Computed values

Compound  Space group  Functional  Result
TiNi2Pd6  C2/m, No. 12  r2SCAN  average Bader charge of Ti 1.58 e; average Bader charge of Ni 0.12 e; average Bader charge of Pd -0.30 e
Ca2MgZn4Ge3  P-4m2  r2SCAN  average Bader charge of Ca 1.40 e; average Bader charge of Mg 1.48 e; average Bader charge of Zn -0.29 e; average Bader charge of Ge -1.04 e
CeP2O6F2  P-3m1, No. 164  r2SCAN+rVV10  average Bader charge of Ce 2.63 e; average Bader charge of P 3.91 e; average Bader charge of O -1.46 e; average Bader charge of F -0.84 e
Na6IF12  R-3, No. 148  r2SCAN  average Bader charge of Na 0.90 e; average Bader charge of I 3.42 e; average Bader charge of F -0.73 e
Ca2Au4InAl3  P-4m2, No. 115  r2SCAN  average Bader charge of Ca 1.46 e; average Bader charge of Au -1.98 e; average Bader charge of In 0.32 e; average Bader charge of Al 1.56 e
Nb2WO7F  Cmmm, No. 65  r2SCAN+U  average Bader charge of Nb 2.89 e; average Bader charge of W 3.06 e; average Bader charge of O -1.16 e; average Bader charge of F -0.73 e
SrRh2SiP  I4mm  r2SCAN  average Bader charge of Sr 1.39 e; average Bader charge of Rh -0.62 e; average Bader charge of Si 0.44 e; average Bader charge of P -0.59 e
NaLiBrCl  P63mc, No. 186  r2SCAN+rVV10  average Bader charge of Na 0.88 e; average Bader charge of Li 0.90 e; average Bader charge of Br -0.89 e; average Bader charge of Cl -0.88 e
Cs4RbCl5  Immm  r2SCAN+rVV10  average Bader charge of Cs 0.85 e; average Bader charge of Rb 0.86 e; average Bader charge of Cl -0.85 e
Nb4AlC3  P63/mmc  r2SCAN  average Bader charge of Nb 1.44 e; average Bader charge of Al -0.27 e; average Bader charge of C -1.83 e
Hf3InB  Pm-3m  r2SCAN  average Bader charge of Hf 1.31 e; average Bader charge of In -1.45 e; average Bader charge of B -2.49 e
Tl2Pb2InBr7  Imm2, No. 44  r2SCAN+rVV10  average Bader charge of Tl 0.69 e; average Bader charge of Pb 1.17 e; average Bader charge of In 0.77 e; average Bader charge of Br -0.64 e
Ca2NiTeO6  P21/c, No. 14  r2SCAN+U  average Bader charge of Ca 1.61 e; average Bader charge of Ni 1.39 e; average Bader charge of Te 3.41 e; average Bader charge of O -1.34 e
Ca2Pt2In3Ga  Cm, No. 8  r2SCAN  average Bader charge of Ca 1.40 e; average Bader charge of Pt -1.58 e; average Bader charge of In 0.09 e; average Bader charge of Ga 0.09 e
Zr4CoNiBi2  Pm, No. 6  r2SCAN  average Bader charge of Zr 1.38 e; average Bader charge of Co -1.53 e; average Bader charge of Ni -1.54 e; average Bader charge of Bi -1.23 e
PdAu2F8  P21/c  r2SCAN  average Bader charge of Pd 1.41 e; average Bader charge of Au 1.57 e; average Bader charge of F -0.57 e